Calculated properties

- triclinic SnLi2P2O7 in No. 2: DFT (r2SCAN) effective hole mass along a direction 9 degrees from the crystallographic b axis 4.3 m_e, m_h at 11° to the (001) plane normal 20 m_e, effective mass of holes at 12° to the bc-plane normal 31 m_e
- monoclinic NpY2Li3Te6 in No. 12: r2SCAN+rVV10 effective mass of holes at 8° to the bc-plane normal 0.38 m_e, hole mass along the b-axis 1.2 m_e, m_h* (8° from c) 1.5 m_e
- rhombohedral HgMg4S5 in No. 160: DFT (r2SCAN) in-plane (ab) hole effective mass 0.72 m_e
- orthorhombic ZnLiKP2O7 in No. 26: DFT (r2SCAN) hole effective mass along c 3.4 m_e, hole mass along the b-axis 6.0 m_e, hole effective mass along the a axis 28 m_e
- orthorhombic ScLaS3 in No. 62: DFT (r2SCAN) hole mass along the b-axis 0.43 m_e, hole effective mass along the a axis 0.44 m_e, hole effective mass along c 1.7 m_e
- rhombohedral HgTl6Br8 in No. 148: r2SCAN+rVV10 in-plane (ab) hole effective mass 1.4 m_e, hole effective mass along c 1.3 m_e
- monoclinic TiCoRbS3 in No. 11: DFT (r2SCAN) hole mass along the b-axis 2.2 m_e, m_h* at 2° from [101] 4.8 m_e, m_h* at 8° from [10−1] 36 m_e
- monoclinic ThK4O4 in No. 12: DFT (r2SCAN) m_h at 17° to the (001) plane normal 2.8 m_e, hole mass along the b-axis 20 m_e, hole effective mass at 17° from the a axis 39 m_e